HISS run on trigonal indium selenide (InSe2) (P-3m1, trigonal) finished: cell volume = 71.05 Å³, number of formula units Z = 1